DFT results

intermetallic NbW<sub>3</sub> (P4/mmm) by PBEsol → lowest optical phonon frequency at Γ (imaginary shown as negative) 150.8 cm⁻¹, ab-plane electron-phonon resistivity at 300 K 3.849 μΩ-cm, phonon-limited resistivity along the c axis at 300 K 3.862 μΩ-cm, electron-phonon coupling constant λ 0.207, mean free path of electrons at 300 K 25.25 nm
zirconium platinum germanide (ZrPtGe) (F-43m) by MACE-MPA-0 (machine-learned potential) → lowest optical phonon frequency at Γ (imaginary shown as negative) 171.2 cm⁻¹
ordered KCl<sub>0.5</sub>Br<sub>0.5</sub> (C2/m) by PBEsol → lowest optical phonon frequency at Γ (imaginary shown as negative) 59.94 cm⁻¹, mean clamped-ion dielectric constant 2.506, n<sub>∞</sub> (orientational average) 1.583
intermetallic Ag<sub>2</sub>CuTi (P3m1) by EAM (force field) → lowest optical phonon frequency at Γ (imaginary shown as negative) 54.15 cm⁻¹